Simulation summary

| crystal | system | functional | Sn IS vs. CaSnO3 or SnO2 [mm/s] | electric quadrupole splitting at the tin nucleus [mm/s] |
|---|---|---|---|---|
| A15 Ta3Sn | 119Sn Mössbauer effect | r²SCAN | 1.25 | 0.00 |